Simulation summary

sodium copper uranium selenide NaCuUSe3 (Cmcm, #63) / r2SCAN meta-GGA / J_s: 0.16 T
barium lanthanum gallium oxide Ba5La3Ga4O16 (P1, #1) / r2SCAN meta-GGA / J_s: 0.026 T / spin polarization at the Fermi level: -83 %
Fe5NiRh2 (I4/mmm) / r2SCAN meta-GGA / J_s: 2.09 T / spin polarization at the Fermi level: -61 %
C5OSc12 (C2/m, #12) / r2SCAN meta-GGA / J_s: 0.041 T / spin polarization at the Fermi level: 25 %
CaFeO6Te (P312, #149) / r2SCAN+U / J_s: 0.41 T
potassium sodium europium chloride K2NaEuCl6 (R-3m, #166) / r2SCAN+rVV10 / J_s: 0.23 T
thallium neptunium plutonium oxide TlNpPuO6 (C2/m, #12) / r2SCAN+U / J_s: 0.20 T
Sr12MgGa6 intermetallic (Im-3, #204) / r2SCAN meta-GGA / J_s: 0.007 T / spin polarization at the Fermi level: 37 %